First-principles data

Calculations on MnNa3O5Zn (space group P1) with DFT (PBEsol) yield a unit cell volume of 138.5 Å³, a number of formula units Z of 1 and a volume per atom of 13.85 Å³.
With DFT (PBEsol), we obtain for PbH2CdO2Cl2 (space group P3m1) a unit cell volume (Z = 1) of 130.0 Å³.
Calculations on InLuScZn (space group I4/mmm) with HSE06 hybrid DFT yield a cell volume V of 350.1 Å³ and a number of atoms in the cell of 16.
Calculations on InNb6Pb (space group Pm-3) with PET-OMAD-S (machine-learned potential) yield a cell volume V (8 atoms) of 147.8 Å³ and a volume per atom of 18.48 Å³.
Calculations on CdO3Zn2 (space group Cmc2_1) with r2SCAN meta-GGA yield a unit cell volume (24 atoms) of 315.1 Å³ and a volume per atom of 13.13 Å³.
Calculations on LuPd2CdSb2 (space group P-4m2) with DFT (PBEsol) yield a unit cell volume (Z = 1) of 131.5 Å³ and a volume per atom of 21.92 Å³.
Calculations on GeSeSn2Te2 (space group P3m1) with DFT (PBEsol) yield a unit cell volume of 166.4 Å³ and a number of atoms in the cell of 6.
With BLYP, we obtain for Al2Ga3InP6 (space group P3m1) a unit cell volume of 273.4 Å³ and a number of formula units Z of 1.
With PBE+D3(BJ), we obtain for MoNbS2Se2 (space group P-6m2) a unit-cell volume (Z = 1) of 114.7 Å³.
Calculations on O6Pb2SnTi (space group Pmm2) with r2SCAN meta-GGA yield a conventional cell volume (10 atoms) of 132.4 Å³.
Calculations on zinc blende gallium arsenide (space group F-43m) with PW91 yield a cell volume (8 atoms) of 189.8 Å³.
With r²SCAN+rVV10, we obtain for Bi2LaY (space group R-3m) a volume of the conventional unit cell (hexagonal axes, Z = 3) of 404.4 Å³.
Calculations on MnRh (space group Pm-3m) with DFT (PBEsol) yield a conventional cell volume of 26.67 Å³ and a number of formula units Z of 1.
With DFT (PBEsol), we obtain for C5GeSi4 (space group P3m1) a volume of the conventional unit cell of 106.4 Å³ and a number of formula units Z of 1.
Calculations on Hf2NiRu (space group Immm) with DFT (PBE) yield a cell volume of 531.8 Å³ and a number of atoms in the cell of 32.
With DFT (PBEsol), we obtain for La2Y (space group P6_3/mcm) a conventional cell volume of 399.0 Å³, a number of atoms in the cell of 12 and a volume per atom of 33.25 Å³.
Calculations on As3Y2Zr (space group I4/mmm) with BEEF-vdW yield a cell volume (12 atoms) of 278.4 Å³.
Calculations on Ag4SnSe2S2 (space group P-421m) with DFT-LDA yield a unit cell volume (18 atoms) of 392.2 Å³ and a volume per atom of 21.79 Å³.
With r2SCAN meta-GGA, we obtain for InLa3NiS7 (space group P6_3) a volume of the conventional unit cell (24 atoms) of 576.7 Å³ and a volume per atom of 24.03 Å³.
With r²SCAN+rVV10, we obtain for Ge3Mg2O8 (space group C2/m) a volume of the unit cell (26 atoms) of 266.5 Å³.
With r2SCAN meta-GGA, we obtain for Zr5MoSi4 (space group P4/m) a conventional cell volume of 179.1 Å³ and a number of formula units Z of 1.
With DFT (PBEsol), we obtain for Ru3Ti (space group Pm-3m) a unit cell volume (Z = 1) of 55.10 Å³.
With DFT (PBEsol), we obtain for Ag2SSe3Y2 (space group Cm) a volume of the conventional unit cell (16 atoms) of 384.5 Å³.
With DFT (PBE), we obtain for SnGeSi2O8 (space group Pm) a cell volume of 114.8 Å³ and a number of formula units Z of 1.
With r²SCAN+U+rVV10, we obtain for GeMnO4Zn (space group P4_322) a cell volume (28 atoms) of 299.6 Å³ and a volume per atom of 10.70 Å³.
With DFT (PBEsol), we obtain for ErPt (space group Pnma) a cell volume V of 170.3 Å³ and a number of formula units Z of 4.
With PET-MAD (a learned potential that was trained on r²SCAN), at its own relaxed structure and not DFT's, we obtain for antimony trifluoride (space group Ama2) a unit cell volume of 255.4 Å³ and a number of atoms in the cell of 16.
With DFT (PBE), we obtain for ordered Si0.5Ge0.5 (space group P6_3/mmc) a conventional cell volume of 73.21 Å³, a number of atoms in the cell of 4 and a volume per atom of 18.30 Å³.
Calculations on Cl5FKNa2Pd (space group Cm) with r2SCAN meta-GGA yield a cell volume (20 atoms) of 478.4 Å³.
With vdW-DF3-opt1, we obtain for sodium disulfide (space group I4/mmm) a unit cell volume (8 atoms) of 228.2 Å³.
Calculations on TlBiSeCl2 (space group Cmcm) with r²SCAN+rVV10 yield a unit cell volume of 609.2 Å³ and a number of atoms in the cell of 20.
Calculations on Cu4P5U2 (space group I4/mmm) with PET-OMat-S (machine-learned potential) yield a unit cell volume of 344.3 Å³ and a number of atoms in the cell of 22.